Formula  Symmetry  Method  Result
Heusler TiRu2Al  -  MACE-MPA-0 (machine-learned potential)  volume of the unit cell (Z = 4) 228.0 Å³
Cs3Ag2O4  Cmcm, No. 63  DFT (r2SCAN)  volume of the unit cell (36 atoms) 821.5 Å³; volume per atom 22.82 Å³
Mo4RhPt3  Amm2, No. 38  OFR2  volume of the unit cell 236.7 Å³; number of formula units Z 2
Ti3TaW4  Cmm2, No. 35  DFT (PBEsol)  volume of the unit cell 255.0 Å³; number of formula units Z 2